DFT results

r2SCAN+SOC run on SnZn4S3Se2 [Imm2] finished: unit cell volume (Z = 2) = 462.0 Å³
SevenNet-0 (machine-learned potential) run on HfZrTi2O8 [P-4m2] finished: unit cell volume = 129.4 Å³, number of formula units Z = 1
HSE12 run on Y4Al2O [I4/mmm] finished: unit cell volume = 337.2 Å³, number of formula units Z = 2
PET-OMat-S (machine-learned potential) run on W2IrPt [Pmm2] finished: unit cell volume (Z = 1) = 61.39 Å³
r2SCAN run on MgHg4Se2S2Te [C2] finished: unit cell volume = 1139 Å³, number of formula units Z = 4
r2SCAN+rVV10 run on La5As4Se [Immm] finished: unit cell volume (Z = 2) = 583.0 Å³, volume per atom = 29.15 Å³
r2SCAN run on NiPdGe2 [Pmn21] finished: unit cell volume (8 atoms) = 118.4 Å³, volume per atom = 14.80 Å³
r2SCAN run on KFe2As2 [I4/mmm] finished: unit cell volume = 216.3 Å³, number of atoms in the cell = 10